When UO$_{2}$(SeO$_{3}$) (space group P2$_{1}$/m, monoclinic) is calculated with HSE06+D3, the unit cell volume (Z = 2) is 207.2 Å³.
When Y$_{2}$BiO$_{2}$ (space group I4/mmm, tetragonal) is calculated with PBE, the unit-cell volume is 205.2 Å³, the number of atoms in the cell is 10 and the volume per atom is 20.52 Å³.
We ran r2SCAN on HgGe$_{5}$Si$_{2}$SbAs (space group P3m1, trigonal) and found that its conventional cell volume (20 atoms) is 504.2 Å³.
When CuGa7Si8O28 (space group P1) is calculated with r2SCAN, the unit cell volume is 481.8 Å³, the number of formula units Z is 1 and the volume per atom is 10.95 Å³.
When Y$_{3}$AlN$_{4}$ (space group Pm, monoclinic) is calculated with PBEsol, the unit-cell volume is 122.9 Å³ and the number of atoms in the cell is 8.
We ran r2SCAN on Mn$_{3}$N (space group Cmmm, orthorhombic) and found that its volume of the conventional unit cell is 195.4 Å³, its number of formula units Z is 4 and its volume per atom is 12.21 Å³.
When TiTe (space group Pnma, orthorhombic) is calculated with OFR2, the conventional cell volume (8 atoms) is 168.0 Å³.
When La2IrAgAl (space group P2_1/m, #11) is calculated with r2SCAN, the cell volume V is 248.3 Å³ and the number of formula units Z is 2.
When Zn$_{2}$Cd$_{4}$S$_{5}$Se (space group P1, triclinic) is calculated with SG4, the unit-cell volume (12 atoms) is 279.4 Å³.
We ran r²SCAN+rVV10 on GdIn17As6Se36 (space group P1) and found that its cell volume V is 1567 Å³ and its number of atoms in the cell is 60.
We ran HSE06 on Ba3CaS4 (space group Pm-3m) and found that its unit cell volume (8 atoms) is 246.5 Å³ and its volume per atom is 30.82 Å³.
We ran MACE-MPA-0 (machine-learned potential) on BaSr$_{2}$Lu$_{4}$O$_{9}$ (space group R3, rhombohedral) and found that its volume of the conventional unit cell (hexagonal axes) is 754.4 Å³, its number of formula units Z is 3 and its volume per atom is 15.72 Å³.
When SrBi$_{2}$O$_{4}$ (space group R-3m, rhombohedral) is calculated with rVV10, the volume of the unit cell (hexagonal axes) is 415.2 Å³ and the number of atoms in the cell is 21.
When In$_{3}$GaP$_{2}$Sb$_{2}$ (space group Amm2, orthorhombic) is calculated with PBEsol, the unit cell volume is 453.3 Å³ and the number of formula units Z is 2.
We ran optB86b-vdW on KPdTaSe$_{3}$ (space group Cmcm, orthorhombic) and found that its unit-cell volume (24 atoms) is 541.9 Å³.
When Ru$_{2}$Si (space group P-62m, hexagonal) is calculated with PET-OMat-S (machine-learned potential), the unit cell volume is 122.8 Å³ and the number of formula units Z is 3.
When CoPt2Sn (space group P4/mmm) is calculated with HSE06 (remark: not the ground state), the cell volume V is 62.22 Å³ and the number of atoms in the cell is 4.
When BaCo$_{2}$(AsO$_{4}$)$_{2}$ (space group R-3, rhombohedral) is calculated with r²SCAN+U, the volume of the conventional unit cell (hexagonal axes) is 512.1 Å³ and the number of atoms in the cell is 39.
When SrNiO$_{2}$ (space group Cmcm, orthorhombic) is calculated with PBE, the unit-cell volume (Z = 4) is 228.3 Å³.
When Y$_{5}$Ni$_{2}$Bi (space group I4/mcm, tetragonal) is calculated with r2SCAN, the unit cell volume is 801.0 Å³ and the number of formula units Z is 4.
When Ga4AlP2As3 (space group R3m) is calculated with LDA, the unit cell volume (hexagonal axes, 30 atoms) is 635.5 Å³.
When WNiP (space group P-62m) is calculated with OFR2, the unit cell volume is 109.1 Å³ and the number of atoms in the cell is 9.
When Nb2AlMo (space group P4/mmm) is calculated with PBEsol, the conventional cell volume (4 atoms) is 65.93 Å³.
We ran r2SCAN on beta-MnS and found that its volume of the conventional unit cell is 170.2 Å³ and its number of formula units Z is 4.
We ran PBEsol on Zr2CN (space group R-3m) and found that its volume of the unit cell (hexagonal axes) is 147.6 Å³ and its number of formula units Z is 3.
We ran r²SCAN+rVV10 on SrRh$_{3}$Zn$_{2}$ (space group P6/mmm, hexagonal) and found that its unit cell volume is 103.0 Å³ and its number of formula units Z is 1.
When ZnGeAs$_{2}$ (space group P-4m2, tetragonal) is calculated with r2SCAN, the volume of the unit cell is 90.23 Å³ and the number of formula units Z is 1.
We ran r2SCAN on Sr$_{3}$In$_{8}$Al$_{3}$ (space group Immm, orthorhombic) and found that its volume of the unit cell (Z = 2) is 736.1 Å³.
We ran LDA on YTaO$_{4}$ (space group P2/c, monoclinic) and found that its volume of the unit cell (12 atoms) is 139.8 Å³.
When TaMo (space group Pm-3m, cubic) is calculated with MACE-MPA-0 (machine-learned potential), the volume of the conventional unit cell (2 atoms) is 33.77 Å³ and the volume per atom is 16.88 Å³.
We ran PBE on RbScS2 (space group R-3m) and found that its unit cell volume (hexagonal axes, 12 atoms) is 295.7 Å³.
When PbCl$_{2}$ (space group P4$_{2}$/mnm, tetragonal) is calculated with PBE, the unit cell volume is 207.4 Å³ and the number of formula units Z is 2.